DFT results

Q: What does the study of adsorption in HSE06+D4 (starting from r2SCAN's structures) give for an orthorhombic copper iron disulfide(010) slab (space group Pmc21, orthorhombic) (slab: large)?
A: The E_ads of CO (HSE06+D4) is -0.61 eV.